* Ti₂PdNiSi₂ in P2₁/m: PET-OMat-S (machine-learned potential) volume of the conventional unit cell (12 atoms) 168.8 Å³
* Si₁₀GeC in Cm: N12 cell volume 424.7 Å³, number of formula units Z 2